Simulation summary

Formula & Symmetry & Method & Result \\
\hline
Y4GaAl12 & Im-3m & DFT-r2SCAN & conventional cell volume (34 atoms) 661.6 Å³ \\
Nb$_2$W$_3$C$_3$N$_2$ & Amm2 & DFT-r2SCAN & conventional cell volume (Z = 2) 211.8 Å³; volume per atom 10.59 Å³ \\
KScSTe & R3m & MACE-MPA-0+D3(BJ) (machine-learned potential) & conventional cell volume (hexagonal axes) 318.0 Å³; number of formula units Z 3 \\
TaPt$_3$ & P-6m2 & HISS & conventional cell volume 62.69 Å³; number of formula units Z 1 \\
NaO$_2$F$_2$ & C2/m & DFT (LDA) & conventional cell volume (10 atoms) 114.8 Å³ \\
Mg$_2$ZnAs$_2$ & P3m1 & DFT-r2SCAN & conventional cell volume (Z = 1) 99.75 Å³ \\
UB12 & Fm-3m & DFT-HSE06 & conventional cell volume 405.0 Å³; number of atoms in the cell 52; volume per atom 7.788 Å³ \\
Y3PtTeBr2 & R3m & optB86b-vdW & conventional cell volume (hexagonal axes) 587.8 Å³; number of atoms in the cell 21 \\
Li$_4$MnOCl$_4$ & P-3m1 & DFT-r2SCAN & conventional cell volume (20 atoms) 308.2 Å³ \\
ordered TaAs$_{0.75}$P$_{0.25}$ & C2 & PET-MAD-S 1.6 (machine-learned potential) & conventional cell volume 270.4 Å³; number of atoms in the cell 16; volume per atom 16.90 Å³ \\
LiPbInO4 & Imma & DFT-r2SCAN & conventional cell volume (28 atoms) 379.4 Å³ \\
Zr$_2$P$_2$S & P-3m1 & PET-MAD-S 1.6 (machine-learned potential) & conventional cell volume 98.45 Å³; number of formula units Z 1 \\
ZrMoSeTe$_3$ & P3m1 & rev-vdW-DF2 & conventional cell volume (6 atoms) 158.4 Å³; volume per atom 26.40 Å³ \\
Nb$_3$WO$_8$ & C2/m & DFT-PBEsol & conventional cell volume 275.6 Å³; number of atoms in the cell 24 \\
ZrTa2Rh9 & P-3m1 & DFT-r2SCAN & conventional cell volume (Z = 1) 175.9 Å³; volume per atom 14.66 Å³ \\
TaWNb$_2$C$_4$ & Pmm2 & LAK & conventional cell volume 92.83 Å³; number of formula units Z 1 \\
Ba$_2$MgThS$_5$ & Cmc2$_1$ & r2SCAN+rVV10 & conventional cell volume (36 atoms) 965.5 Å³ \\
WFeRuIr & Pmmm & DFT-r2SCAN & conventional cell volume (Z = 1) 55.32 Å³ \\
AgAu$_4$I$_5$ & P-42$_1$m & r2SCAN+rVV10 & conventional cell volume 637.0 Å³; number of atoms in the cell 20; volume per atom 31.85 Å³ \\
In$_3$Al$_2$P$_5$ & R3m & PET-OMat-S (machine-learned potential) & conventional cell volume (hexagonal axes) 722.1 Å³; number of formula units Z 3; volume per atom 24.07 Å³ \\
CdHgTe2 & R3m & DFT-PBEsol & conventional cell volume (hexagonal axes) 410.3 Å³; number of atoms in the cell 12 \\
FeNi & Pm-3m & vdW-DF-cx & conventional cell volume 22.24 Å³; number of formula units Z 1 \\
Ni3Te2Se4 & C2/m & DFT-r2SCAN & conventional cell volume (18 atoms) 347.3 Å³; volume per atom 19.30 Å³ \\
NaHoCl$_4$ & P-1 & r2SCAN+rVV10 & conventional cell volume (Z = 2) 288.8 Å³; volume per atom 24.07 Å³ \\
Mo2CoB2 & Immm & PET-OMat-S (machine-learned potential) & conventional cell volume 102.4 Å³; number of formula units Z 2 \\
CS$_2$ & Cmce & r2SCAN+D3(BJ) & conventional cell volume 309.1 Å³; number of formula units Z 4; volume per atom 25.76 Å³ \\
Ba4SiGeO4Se4 & Pm & vdW-DF2 & conventional cell volume 355.9 Å³; number of atoms in the cell 14 \\
RbFeO6I & P312 & DFT-PBEsol & conventional cell volume (Z = 1) 138.9 Å³ \\
TaNiAl & P-6m2 & DFT-r2SCAN & conventional cell volume (Z = 1) 42.91 Å³; volume per atom 14.30 Å³ \\
Ta$_2$V$_3$Al & R-3m & DFT-r2SCAN & conventional cell volume (hexagonal axes) 271.0 Å³; number of formula units Z 3 \\
Mg$_2$NiIr$_2$Si & Cmcm & DFT-r2SCAN & conventional cell volume 347.8 Å³; number of atoms in the cell 24 \\
HgF & I4/mmm & DFT-r2SCAN & conventional cell volume (8 atoms) 147.8 Å³ \\